First-principles data

[DFT-r2SCAN] wurtzite ZnO, interstitial vanadium diffusion, 3+ charge state, unpaired electrons: 2 (remark: In r2SCAN a form with the displaced host atom further from the guest, or the host further rearranged, lies up to 0.3 eV below the lowest compact form; this method missed its lab check): energy barrier for migration in three dimensions = 1.16 eV
[DFT-r2SCAN] Nb2O2(SO4)3 (Pna21): formation energy per atom = -1.87 eV/atom
[DFT-PBEsol] HfNiGe (Pnma, No. 62): formation energy per atom = -0.81 eV/atom
[r2SCAN shifted to the HSE06 gap] NaLaSiO₄ (Pnma, No. 62): refractive index in the long-wavelength limit = 1.75, clamped-ion dielectric permittivity ε(∞) = 3.08, refractive index n (λ = 589 nm) = 1.78, long-wavelength birefringence = 0.038, double refraction for 589 nm light = 0.039, ν_d = 52; vs lab value: NaLaSiO4 (phase not stated): refractive index = 1.867 (at 589 nm, middle principal value)
[r2SCAN+U] K2InNpCl6 (C2/m): NN Np–Cl separation = 2.75 Å, NN In–Cl separation = 3.10 Å, NN K–Cl separation = 3.13 Å
[DFT-r2SCAN] La₂RhSn₈ (P4/mmm, No. 123): N_5d(E_F) of La in states/(eV·La atom) = 0.26, N_4f(E_F) of La in states/(eV·La atom) = 0.15, N_4d(E_F) of Rh in states/(eV·Rh atom) = 0.24, N_5s(E_F) of Sn in states/(eV·Sn atom) = 0.055, N_5p(E_F) of Sn in states/(eV·Sn atom) = 0.24
[DFT-r2SCAN] V₆WRu (Amm2, No. 38): V_zz(W) = -7.00 ×10²¹ V/m², EFG asymmetry parameter η at the W site = 0.52, V_zz(Ru) = 0.45 ×10²¹ V/m², EFG asymmetry parameter η at the Ru site = 0.07, abs(C_Q) for Ru = 5.05 MHz, highest nuclear quadrupole resonance frequency of ruthenium = 1.51 MHz
[DFT-r2SCAN] Ta5Fe6Al (Immm): V_zz(Al) = 0.24 ×10²¹ V/m², EFG asymmetry parameter η at the Al site = 0.73, abs(C_Q) for Al = 0.837 MHz, highest nuclear quadrupole resonance frequency of aluminum = 0.232 MHz
[r2SCAN+rVV10] Cs2PtI4Br2 (I4/mmm): Cs 5p PDOS per atom integrated over occupied states = 6.0, occupied Cs 5p band centre relative to the VBM = -7.44 eV, Pt 5d PDOS per atom integrated over occupied states = 8.5, occupied Pt 5d band centre relative to the VBM = -3.80 eV, I 5p PDOS per atom integrated over occupied states = 5.3, occupied I 5p band centre relative to the VBM = -1.73 eV
[DFT-HSE06] Fe₂Ni₂Pd₃ (C2/m, No. 12): calculated band gap = 0.00 eV
[DFT-HSE06] Y₇O₆F₉ (Pc, No. 7): calculated E_g (direct) = 6.54 eV
[DFT-r2SCAN] amorphous Hf2Si2O5N2, F on O's site, mean over sites (remark: the same calculation in HSE06 failed its lab check in oxides; a learned potential made the glass): (+1/0) defect level above the top of the valence band = 3.10 eV, (0/-1) defect level above the top of the valence band = 2.64 eV, (+1/-1) defect level above the top of the valence band = 2.87 eV
[r2SCAN+U+rVV10] NiMnCl₄ (P2/m, No. 10): max. atomic-sphere spin moment m_s = 4.48 Bohr magnetons
[DFT-r2SCAN] Sc2CuGe2 (C2/m): Ge 4p PDOS per atom integrated over occupied states = 3.3, occupied Ge 4p band centre relative to E_F = -3.25 eV
[DFT-r2SCAN] (001) Pt₄B₃ surface (C2/c, No. 15), Pt-terminated, with B beneath: workfunction = 5.24 eV
[DFT-r2SCAN] W6Mo3Cr (P21/m): atomic volume = 15.4 Å³ per atom
[r2SCAN+rVV10 shifted to the HSE06 gap] C₃H₄N₈O₄ (P1̄, No. 2): photon energy hν at the 1 per micron onset of direct absorption = 4.41 eV, calculated optical absorption onset relative to E_g = 0.12 eV, photon energy hν at the 10 per micron onset of direct absorption = 4.52 eV, direct-transition absorption coefficient α(589 nm) = 0.00 per μm, photovoltaic efficiency limit of a 0.5 μm film from direct optical transitions = 0.0 %
[DFT-PBEsol] Ti₃Ta₃N₇ (R3, No. 146): magnetization M = 0.00 μB/atom
[DFT-r2SCAN] HgAu₂F₈ (P4/mcc, No. 124): electron–LO-phonon coupling constant α_e = 4.12, stabilisation energy of the electron polaron = 129 meV, electron-polaron mass m_pol = 3.9 m_e, effective longitudinal optical phonon frequency = 29 meV
[DFT-r2SCAN] Li₄In₃RhO₈ (R3̄m, No. 166): V_zz(In) = 4.12 ×10²¹ V/m², EFG asymmetry parameter η at the In site = 0.06, abs(C_Q) for In = 76.8 MHz, highest nuclear quadrupole resonance frequency of indium = 12.8 MHz, V_zz(Rh) = -1.37 ×10²¹ V/m², EFG asymmetry parameter η at the Rh site = 0.00
[DFT-r2SCAN] Ca₂TaIr₄Ge₃ (P4̄m2, No. 115): ρλ along the worst axis = 90.3 ×10⁻¹⁶ Ω m²
[DFT-r2SCAN] Ni3GeS4 (C2), (111) surface, ending in S over 3 S: workfunction = 5.86 eV
[DFT-r2SCAN] Hf₄Ag₃Au (P4mm, No. 99): compression modulus = 134 GPa
[r2SCAN+rVV10] NiGa2O4 (P-3m1): min. optical phonon freq. at Γ (imag. as negative) = 79.62 1/cm
[r2SCAN+rVV10] Fr₂PSe₅ (P1̄, No. 2): calculated band gap = 1.72 eV
[DFT-r2SCAN] RhPt₁₂Sn₃ (P4/mmm, No. 123): atomic volume = 16.0 Å³ per atom
[HSE03] Cr₃Au (Pm3̄n, No. 223): N(E) within ~0.2 eV of E_F = 0.781 states/eV per atom
[DFT-r2SCAN] Sr₂AgF₈ (Immm, No. 71): conduction-band density-of-states effective mass = 12 m_e, effective density of states at the conduction band edge at 300 K = 1e+21 per cm³, energy separation to the next conduction band of the same spin = 0.60 eV, effective mass of holes = 24 m_e, density of states effective mass of holes = 17 m_e, 300 K effective density of valence-band states N_V = 1.8e+21 per cm³
[DFT-r2SCAN] Sr₂IrPt₃Al₄ (P4̄m2, No. 115): a-axis resistivity at 300 K = 21 uOhm cm, ρ (I ∥ c) at 300 K = 32 uOhm cm
[r2SCAN shifted to the HSE06 gap + spin-orbit coupling] LiSr₂YTe₄ (P2/m, No. 10): refractive index in the long-wavelength limit = 2.54, clamped-ion dielectric permittivity ε(∞) = 6.48, refractive index n (λ = 589 nm) = 2.85, long-wavelength birefringence = 0.079, double refraction for 589 nm light = 0.135, photon energy hν at the 1 per micron onset of direct absorption = 2.43 eV
[r2SCAN+rVV10] FeCoTe4 (P2/m), sheet, 1 layer: cleavage energy = 0.52 J m-2
[DFT-r2SCAN] CsKNp2O7 (P4/mmm): magnetization M = 0.00 μB/atom